First-principles data

Within DFT (r2SCAN), Hf4AlC3 (space group P63/mmc, no. 194) is found to have a volume per atom of 14.6 Å3/atom. Within hybrid DFT (HSE06), Sr6LiMgIn4 (space group C2/m, no. 12) (uniaxially strained by -1% along [100]) is found to have a volume per atom of 34.5 Å3/atom. NaPd3H2 (space group Cmmm, no. 65) was studied in DFT (r2SCAN), where its volume per atom equals 11.4 Å3/atom. Within DFT (r2SCAN), AgAuCu2In8 (space group I4/mmm, no. 139) is found to have a volume per atom of 22.3 Å3/atom.